We ran r²SCAN+rVV10 on Im-3m Nb(110) on R3c LiTaO3(11-20) and found that its shortest interatomic distance across the interface is 2.08 Å and its dipole potential step across the interface is 0.570 eV.

When Pnma Ni2Si(001) on Pmc21 ScAlN2(100) [wurtzite (11-20)] is calculated with r²SCAN+rVV10, the shortest interatomic distance across the interface is 1.80 Å and the dipole potential step across the interface is 2.60 eV.

We ran r²SCAN+rVV10 on the C49 ZrSi2(010)/cubic Rb2PbCl6(100) interface and found that its shortest interatomic distance across the interface is 2.42 Å.

When the L12 HfIr3(110)/orthorhombic SrGd2O4(001) interface is calculated with r²SCAN+rVV10, the shortest interatomic distance across the interface is 1.99 Å and the dipole potential step across the interface is 1.63 eV.